According to rev-vdW-DF2, TiPtS3Se in Pm, monoclinic (remark: without LO-TO splitting) has a top zone-centre optical mode of 420 1/cm.